{"compound": "SrCaCuGeSi₂", "space_group": "Fmmm", "method": "r2SCAN", "E_hull [meV/atom]": 17, "energy of cohesion [eV atom⁻¹]": 4.06, "DOS at E_F [per eV per atom]": 0.14, "unrenormalised electronic heat capacity coefficient [mJ/(mol K²)]": 1.98, "density [g/cm^3]": 4.06}
{"compound": "IrCu₄Zn", "space_group": "Cmmm", "method": "r2SCAN", "E_hull [meV/atom]": 44, "energy of cohesion [eV atom⁻¹]": 4.06, "DOS at E_F [per eV per atom]": 0.37, "unrenormalised electronic heat capacity coefficient [mJ/(mol K²)]": 5.28, "density [g/cm^3]": 11.55, "formation energy E_f calculated with spin–orbit coupling (SOC) [eV atom⁻¹]": -0.033}